First-principles data

| formula | space group | theory | result |
|---|---|---|---|
| PtRuP | F-43m | PET-MAD-S 1.6 (machine-learned potential) | unit cell volume 174.3 Å³; number of atoms in the cell 12; volume per atom 14.52 Å³ |
| Cd3N2 | R-3c | PBEsol | unit cell volume (hexagonal axes, 30 atoms) 462.9 Å³ |